Calculated properties

Within DFT-r2SCAN, V7Ge (space group I4/mmm, tetragonal) is found to have a mean Bader atomic volume of vanadium of 12.7 Å^3 and a mean Bader atomic volume of germanium of 19.1 Å^3.